Calculated properties

We ran r2SCAN meta-GGA on InPbO2 [R-3m, No. 166] and found that its volume of the conventional unit cell (hexagonal axes, Z = 3) is 199.6 Å³.